Calculated properties

Calculations on C9H10N4O [P-1] with r²SCAN+rVV10 yield a single-crystal elastic constant C45 of -4.2 GPa, a single-crystal elastic constant C46 of -1.3 GPa and a single-crystal elastic constant C56 of 4.2 GPa.

Calculations on orthorhombic CsPbBr3 (under uniaxial strain of +1.6% in the [010] direction, other dimensions fixed) with DFT-r2SCAN yield a lowest zone-centre optic mode frequency (negative when imaginary) of 18.59 cm⁻¹, a relative permittivity εr (electronic contribution, averaged over directions) of 3.594 and a long-wavelength refractive index n∞ averaged over polarisation directions of 1.896.

With DFT-r2SCAN, we obtain for Ga2MoO6 [P42/mnm] an E_hull of 72 meV/atom, an E_coh of 5.16 eV atom⁻¹ and a mass density of 5.93 g/cc.

With r²SCAN+rVV10, we obtain for PtSnSe4 [C2/m] an E_hull of 7 meV/atom, an E_coh of 3.86 eV atom⁻¹, a mass density of 7.33 g/cc and a ΔEf with SOC of -0.459 eV atom⁻¹.

With DFT-r2SCAN, we obtain for HfCoZn11 [C2/m] an occupation n_5d per Hf atom of 3.9, an occupied Hf 5d band centre relative to EF of -2.13 eV, an occupation n_3d per Co atom of 8.1, an occupied Co 3d band centre relative to EF of -1.77 eV, an occupation n_3d per Zn atom of 10 and an occupied Zn 3d band centre relative to EF of -7.79 eV.

Calculations on O_{i} in PbTi2O6 [C2/m] with DFT-HSE06 yield a trap level Et − Ev (4+/3+) of 0.07 eV, a trap depth Ec − Et (4+/3+) of 2.16 eV, a trap level Et − Ev (3+/2+) of 1.20 eV, a trap depth Ec − Et (3+/2+) of 1.03 eV, a trap level Et − Ev (2+/+) of 1.46 eV and a trap depth Ec − Et (2+/+) of 0.76 eV.

Calculations on MgCdTeS [Pm] (+5.4% shear strain between [001] and [010]) with GW (G0W0 from r²SCAN) yield a computed minimum direct band gap of 2.204 eV.

With DFT-r2SCAN, we obtain for Mg5Al2Sn [I4/mcm] a D(EF) of 0.45 per eV per atom.

With DFT-HSE06, we obtain for V5Pt [C2/m] a compression modulus of 237 GPa.

Calculations on Zr2Ti2GeSi(100) surface [P4mm] (ZrTiSi termination above ZrTiGe and, on the other side, ZrTiGe termination above ZrTiSi) with DFT-r2SCAN yield an average surface energy of 2.19 J/m2 and an azimuthally averaged mean surface stress (tensile > 0) of 2.2 N/m.

With DFT-HSE06, we obtain for LiBaCuF6 [P312] a computed minimum direct band gap of 4.20 eV.

Calculations on ZnFeF4 [Cmmm] (start: r²SCAN+U) with G0W0 from r²SCAN+U with spin-orbit coupling yield an Eg (G0W0+SOC, starting from r2SCAN+U) of 4.10 eV and a CBM spin splitting (G0W0+SOC, r²SCAN+U starting point) of 0.00 eV.

Calculations on La4CoSn8 [Pmm2] with DFT-r2SCAN yield an occupation n_5d per La atom of 2.2, an occupied La 5d band centre relative to EF of -1.87 eV, an occupation n_4f per La atom of 0.1, an occupied La 4f band centre relative to EF of -1.27 eV, an occupation n_3d per Co atom of 7.9 and an occupied Co 3d band centre relative to EF of -1.95 eV.

With DFT-HSE06, we obtain for BaCa2Sn3Te3O18 [P312] a computed minimum direct band gap of 4.75 eV.

With DFT-HSE06, we obtain for CdZn3S4 [R3m] (at p = 1.5 GPa) a cell volume per atom of 21 Å³ per atom.

With r²SCAN+rVV10, we obtain for Amm2 BaTiO3(100) on F-43m BeSe(110) a shortest nearest-neighbor distance across the interface of 3.31 angstrom.

Calculations on CuP4Se4I [Cmce] with DFT-r2SCAN yield a r2SCAN-calculated gap in the absence of spin-orbit effects of 1.83 eV.

With Boltzmann equation in r²SCAN, we obtain for Cs3Mo2N5 [I41] a mean phonon Γ/ω (r2SCAN, 300 K) of 12.0 %.

Calculations on La7AuBr12 [P-1] with r²SCAN+rVV10 yield an average volume of lanthanum atoms by Bader partitioning of 24.1 Å³, an average volume of gold atoms by Bader partitioning of 39.1 Å³ and an average volume of bromine atoms by Bader partitioning of 39.7 Å³.

With DFT-r2SCAN, we obtain for Lu2ZnO4 [Fd-3m] an energy separation between the two highest valence bands of 0.00 eV.

Calculations on LaAg3Ga [Cm] with DFT-r2SCAN yield a real part of the relative permittivity at 633 nm of -9.3 and an imaginary part of the dielectric constant at a wavelength of 633 nm of 16.

With HISS, we obtain for TlAt(001) surface [Fm-3m] (7.0-Å-thick slab) (remark: doubtful: the k-points may have missed a band edge, or a crossing of bands) a computed band gap of 3.1 eV.

Calculations on Li6MgGa2 [P-3m1] with r²SCAN+rVV10 yield a compression modulus of 30 GPa.

Calculations on PbHg4S5 [Imm2] with DFT-r2SCAN yield an E_f of -0.3 eV atom⁻¹.